- Co3Hf2In3Ir3Lu (Imm2): r²SCAN (remark: not the ground state) density 13.63 g/cm³, mean distance to the nearest neighbour 2.750 Å, lattice constant a 4.541 Å, lattice constant b 13.61 Å, lattice constant c 6.425 Å, mean distance from Lu to its 8 nearest neighbours 2.840 Å
- Cs6F4S (Cmcm): r²SCAN+rVV10 energy above hull 25 meV/atom, cohesive energy 3.47 eV/atom, density 4.57 g/cm³
- AgCu (P6/mmm), keeping the CuIn lattice: GGA-PBEsol (remark: without LO-TO splitting) top optical phonon 192 cm-1
- La2InSi2 (Pbam): r²SCAN interband ε2 (0.5 eV) 39, interband ε2 (0.75 eV) 31, interband ε2 (1 eV) 34, interband ε2 (1.25 eV) 32, interband ε2 (1.5 eV) 27, interband ε2 (2 eV) 25
- Cl12La7Rh (R-3): r²SCAN+rVV10 field gradient Vzz (Rh) 0.52 ×10²¹ V/m², field gradient's asymmetry (Rh) 0.00
- Br2Cl4Fr2Po (I4/mmm): r²SCAN+rVV10 electron mass (in the ab plane) 0.74 m_e, electron mass (along c) 0.43 m_e
- Al2Ni3Zn (P4/mmm): GGA-PBEsol phonon-limited resistivity at 300 K 7 μΩ cm
- Al2Ba2Ga (C2/m): r²SCAN states at the Fermi level 0.60 per eV per atom